Calculated properties

DFT-PBEsol run on Li4Hf3TiRh4Pb4 [P-43m] finished: unit cell volume = 264.4 Å³, number of atoms in the cell = 16
DFT (r2SCAN) run on InGa2As2Sb [Cm] finished: unit-cell volume = 318.5 Å³, number of formula units Z = 2, volume per atom = 26.54 Å³
CHGNet 0.3.0 (machine-learned potential) run on AlB2-type NbB2 [P6/mmm] finished: unit cell volume (3 atoms) = 28.27 Å³
DFT (r2SCAN) run on YNi4In [F-43m] finished: unit cell volume (24 atoms) = 341.0 Å³, volume per atom = 14.21 Å³
MACE-MPA-0 (machine-learned potential) run on HfPd2In [P4/mmm] finished: unit cell volume = 74.18 Å³, number of formula units Z = 1
PW91 run on rock-salt rubidium iodide finished: unit cell volume = 417.9 Å³, number of atoms in the cell = 8
BEEF-vdW run on RhPdZnGa [P4mm] finished: cell volume V = 57.99 Å³, number of formula units Z = 1, volume per atom = 14.50 Å³
MEAM (force field) run on PtCu [Cmmm] (remark: doubtful: it relaxed to a cell whose proportions differ from the given one's by over 8%) finished: volume of the unit cell = 55.07 Å³, number of atoms in the cell = 4
DFT-PBEsol run on AgCu3Ni2Sn2 [Amm2] finished: cell volume V (Z = 2) = 224.7 Å³
DFT-PBE run on SrCd2Sb2 [P-3m1] finished: unit cell volume = 157.0 Å³, number of atoms in the cell = 5
r2SCAN+rVV10 run on CdIn2S4 (cadmium indium sulfide) [Fd-3m] finished: unit cell volume (Z = 8) = 1285 Å³, volume per atom = 22.94 Å³
DFT (r2SCAN) run on Na5Al2 [R-3m] finished: unit cell volume (hexagonal axes, Z = 3) = 562.7 Å³
optB88-vdW run on Hf4PbGe [I422] finished: unit cell volume (12 atoms) = 256.3 Å³
GFN1-xTB (tight binding) run on TaSi5Ge6 [P-4m2] finished: unit cell volume (12 atoms) = 274.2 Å³
DFT (r2SCAN) run on ThB2 (thorium diboride) [P6/mmm] finished: volume of the conventional unit cell (3 atoms) = 40.83 Å³
DFT (r2SCAN) run on Ba2PtZn [Amm2] finished: unit cell volume = 263.5 Å³, number of atoms in the cell = 8
DFT (r2SCAN) run on PdHgSn [F-43m] finished: conventional cell volume (Z = 4) = 266.0 Å³
DFT (r2SCAN) run on NaLa3Al6Th4Si6O10 [R3m] finished: conventional cell volume (hexagonal axes) = 1638 Å³, number of atoms in the cell = 90
DFT (r2SCAN) run on Li6Ca14P6SI14 [P-3] finished: conventional cell volume = 1202 Å³, number of formula units Z = 1, volume per atom = 29.31 Å³
DFT (r2SCAN) run on Sr2Pd3 [Immm] finished: unit cell volume = 233.4 Å³, number of formula units Z = 2, volume per atom = 23.34 Å³
r2SCAN+rVV10 run on KNaZn2P2 [P-3m1] finished: volume of the conventional unit cell = 129.3 Å³, number of atoms in the cell = 6
SevenNet-l3i5 (machine-learned potential) run on Cu2CdSiSeTe3 [Cm] finished: cell volume (16 atoms) = 435.0 Å³
r2SCAN+D3(BJ) run on Rb2SeO2F4 [I4/mmm] finished: volume of the unit cell = 305.4 Å³, number of atoms in the cell = 18, volume per atom = 16.97 Å³
DFT (r2SCAN) run on GaVGe2 [P63mc] finished: cell volume = 144.0 Å³, number of atoms in the cell = 8
DFT-PBEsol run on cubic perovskite barium titanium oxide finished: unit cell volume (Z = 1) = 62.56 Å³, volume per atom = 12.51 Å³
r2SCAN+U run on CuMn6O13 [P-1] finished: volume of the conventional unit cell = 426.0 Å³, number of formula units Z = 2
DFT (r2SCAN) run on SmAu4In2 [I4/mmm] finished: cell volume (14 atoms) = 287.3 Å³
DFT-PBEsol run on LiNa2VSe4 [I-42m] finished: cell volume V (16 atoms) = 393.8 Å³
DFT (r2SCAN) run on Ga4AsBi3 [P-43m] finished: volume of the conventional unit cell (Z = 1) = 236.1 Å³, volume per atom = 29.52 Å³
MACE-MPA-0 (machine-learned potential) run on In3PAs2 [I4/mmm] finished: cell volume (Z = 2) = 271.3 Å³
hybrid DFT (HSE06) run on Rb2CaZn2Se4 [C2/m] finished: unit-cell volume (18 atoms) = 515.0 Å³
DFT (r2SCAN) run on Hf3Pt4Ge4 [Immm] finished: volume of the unit cell (22 atoms) = 372.5 Å³